We ran AMSET without the carriers' screening of phonons (r²SCAN's bands fitted to HSE06's, with spin-orbit coupling) on spinel ZnIn2O4 in Fd-3m and found that its n-type carrier mobility at 900 K computed with AMSET is 27 cm2/V·s, its (S²σ)_max (n-type, T = 900 K, AMSET) is 3.1 μW/(cm K²), its Seebeck coefficient calculated with AMSET at 900 K and an electron concentration of 10¹⁹ cm⁻³ is -244 uV/K, its zT_max (n-type, 900 K, assumed κ_lat) is 0.22, its μ_e (AMSET, 900 K, second-best axis) is 27 cm2/V·s and its intrinsic electron–polar-phonon scattering rate at 900 K is 253.4 per ps.